Calculations on Ca2Pb4Te3Se3 (Pmmm) (1 + 1 superlattice) with DFT (r2SCAN) yield a hole effective mass (harmonic mean over directions) of 0.207 m_0.
Calculations on Ag1 N2 Na1 O6 (R-3) with DFT (PBEsol) (remark: doubtful) yield a hole effective mass (harmonic mean over directions) of 4.745 m_0.
Calculations on Ga3 In1 O8 Zn2 (R-3m) with DFT (r2SCAN) (remark: doubtful) yield a hole effective mass (harmonic mean over directions) of 1.978 m_0.
With DFT (PBEsol), we obtain for Mg4ZnSe5 (R-3m) a hole effective mass (harmonic mean over directions) of 0.577 m_0, a Hill-averaged shear modulus GH of 41.03 GPa, a Hill-averaged Young's modulus of 102.4 GPa, a c11 of 122.6 GPa and a c12 of 42.22 GPa.
Calculations on Zn3SSeTe (Imm2) with DFT (r2SCAN) yield a hole effective mass (harmonic mean over directions) of 0.293 m_0.
Calculations on Al2 Au1 Cu1 Te4 (I-42m) with DFT (PBEsol) yield a hole effective mass (harmonic mean over directions) of 0.139 m_0, a Hill-averaged shear modulus GH of 21.54 GPa, a Hill-averaged Young's modulus of 57.45 GPa, a c11 of 75.82 GPa and a c12 of 49.72 GPa.
With r2SCAN+rVV10, we obtain for ZrSe2Br2 (C2/m) a hole effective mass (harmonic mean over directions) of 2.031 m_0.
With DFT (r2SCAN), we obtain for Na3La2AcTe6 (C2/m) a hole effective mass (harmonic mean over directions) of 0.921 m_0, a highest zone-center phonon frequency of the computed cell of 151.1 1/cm and a ΔE_mix vs. R-3m NaAcTe2 and R-3m NaLaTe2 of 1.817 meV atom⁻¹.
Calculations on a sheet of SnGeO3 (R-3) (2 layers) with rVV10 yield a hole effective mass (harmonic mean over directions) of 2.418 m_0.
Calculations on C10Br8N2 (P21/c) with DFT (LDA) yield a hole effective mass (harmonic mean over directions) of 2.961 m_0.
Calculations on Na3ScCl6 (R3) with DFT (r2SCAN) (remark: doubtful) yield a hole effective mass (harmonic mean over directions) of 1.895 m_0.
With DFT (PBEsol), we obtain for Ge1 N4 Si1 Zn2 (Pm) (remark: doubtful) a hole effective mass (harmonic mean over directions) of 1.143 m_0.